Simulation summary

| Compound | Symmetry | Method | Magnetic ions' share of the states at the poorer edge of the gap by DMFT, taken as 0 if there is no gap or a wide band sets it [%] |
|---|---|---|---|
| CrOTi₃ | Pm3̄m, cubic | PBEsol+DMFT at 600 K with a fixed double counting | 0.00 |